Simulation summary

## Be2ZnSe3 (Cc), +2.4% biaxial strain in the (001) plane
DFT (PBEsol) results
lowest optical phonon frequency at Γ (imaginary shown as negative): 73.96 1/cm
direction-averaged optical dielectric constant: 6.523
mean long-wavelength refractive index: 2.554

## InGaSeTe (P3m1), (0001) plane strained biaxially by -0.5%
MACE-MPA-0+D3(BJ) (machine-learned potential) results
lowest optical phonon frequency at Γ (imaginary shown as negative): 16.59 1/cm

## Pb3SnSe4 (R-3m), (0001) plane strained biaxially by -3%
GFN1-xTB (tight binding) results
lowest optical phonon frequency at Γ (imaginary shown as negative): -39.25 1/cm

## YIr3B2 (P6/mmm)
DFT (PBEsol) results
lowest optical phonon frequency at Γ (imaginary shown as negative): 56.29 1/cm